Calculated properties

We ran r²SCAN on Cu3TaNbO8 (No. 1) and found that its volume of the conventional unit cell (13 atoms) is 149.8 Å³.
When CuAgAl2C2O2Cl8 (P1) is calculated with MACE-MPA-0+D3(BJ) (machine-learned potential), the volume of the conventional unit cell is 400.2 Å³, the number of atoms in the cell is 16 and the volume per atom is 25.01 Å³.
We ran SCAN on Ge5C3 (P-43m) and found that its volume of the conventional unit cell is 115.4 Å³ and its number of atoms in the cell is 8.
We ran LDA on RbSrLaTeO6 (No. 216) and found that its volume of the conventional unit cell is 599.3 Å³ and its number of formula units Z is 4.
When GdSn3 (Pm-3m) is calculated with PBE, the volume of the conventional unit cell (Z = 1) is 106.0 Å³.
We ran r²SCAN on YVO4 (P4/nbm) and found that its volume of the conventional unit cell is 140.2 Å³, its number of atoms in the cell is 12 and its volume per atom is 11.68 Å³.
When ThTe (Fm-3m) is calculated with r²SCAN+rVV10, the volume of the conventional unit cell (Z = 4) is 250.3 Å³.
When Sr2MnMoO5 (No. 46) is calculated with r²SCAN+U, the volume of the conventional unit cell (Z = 4) is 518.0 Å³.
When Re2CoGa (F-43m) is calculated with r²SCAN, the volume of the conventional unit cell is 219.3 Å³ and the number of formula units Z is 4.
When Hg8Cd15TcSe16S8 (No. 1) is calculated with r²SCAN+rVV10, the volume of the conventional unit cell (48 atoms) is 1315 Å³.
When TiTa4Mo (No. 2) is calculated with r²SCAN, the volume of the conventional unit cell (6 atoms) is 104.5 Å³.
We ran r²SCAN on PbGe3 (No. 115) and found that its volume of the conventional unit cell is 108.4 Å³ and its number of formula units Z is 1.
When CaP2 (No. 98) is calculated with r²SCAN, the volume of the conventional unit cell (12 atoms) is 340.7 Å³ and the volume per atom is 28.39 Å³.
We ran PET-OMAD-S (machine-learned potential) on fluorite-type CoSi2 (Fm-3m) and found that its volume of the conventional unit cell is 150.0 Å³ and its number of formula units Z is 4.
When BaSrSn2S4 (Pc) is calculated with r²SCAN+rVV10, the volume of the conventional unit cell is 439.5 Å³, the number of formula units Z is 2 and the volume per atom is 27.47 Å³.
When RbO3 (P21) is calculated with r²SCAN, the volume of the conventional unit cell (8 atoms) is 140.7 Å³.
When NaBaCdBi (No. 216) is calculated with HSE06 (remark: doubtful: two programs disagree under PBEsol), the volume of the conventional unit cell is 547.9 Å³, the number of formula units Z is 4 and the volume per atom is 34.25 Å³.
When CrIr2Zn (No. 123) is calculated with r²SCAN, the volume of the conventional unit cell (Z = 1) is 54.36 Å³.
We ran r²SCAN on TiAu4Zn3 (No. 123) and found that its volume of the conventional unit cell (Z = 1) is 128.0 Å³ and its volume per atom is 16.00 Å³.
We ran bond-order (force field) on zinc-blende CdTe (F-43m) and found that its volume of the conventional unit cell (Z = 4) is 272.7 Å³.
We ran CHGNet 0.3.0 (machine-learned potential) on zinc-blende GaN (F-43m) and found that its volume of the conventional unit cell (Z = 4) is 93.31 Å³.
When V2NiPd5 (I4/mmm) is calculated with SevenNet-l3i5 (machine-learned potential), the volume of the conventional unit cell is 229.1 Å³ and the number of formula units Z is 2.
We ran PBE+U on Eu3Fe2O5 (C2/m) and found that its volume of the conventional unit cell is 297.8 Å³ and its number of atoms in the cell is 20.
We ran PBEsol on BeZnSe2 (No. 26) and found that its volume of the conventional unit cell (Z = 2) is 155.8 Å³ and its volume per atom is 19.47 Å³.
When Au3Sn2 (Fdd2) is calculated with PET-OMat-S (machine-learned potential), the volume of the conventional unit cell (Z = 8) is 869.1 Å³.
When Ti2Mo (No. 139) is calculated with r²SCAN+SOC, the volume of the conventional unit cell (6 atoms) is 98.63 Å³.
When Cs3Sc2Br9 (R-3m) is calculated with r²SCAN+rVV10, the volume of the conventional unit cell (hexagonal axes) is 1396 Å³ and the number of atoms in the cell is 42.
We ran HSE06 on HfTa2CrC4 (No. 12) and found that its volume of the conventional unit cell is 176.9 Å³ and its number of atoms in the cell is 16.
We ran LDA on Ta3Ir2NiZnAl2 (No. 38) and found that its volume of the conventional unit cell (Z = 2) is 261.2 Å³ and its volume per atom is 14.51 Å³.
When Ba2Y2O5 (No. 12) is calculated with PBEsol, the volume of the conventional unit cell (18 atoms) is 305.0 Å³.
We ran r²SCAN+rVV10 on Cs2CeTm2S6 (No. 12) and found that its volume of the conventional unit cell (Z = 2) is 670.8 Å³ and its volume per atom is 30.49 Å³.
We ran BEEF-vdW on L12 Pt3Ga and found that its volume of the conventional unit cell is 62.30 Å³ and its number of atoms in the cell is 4.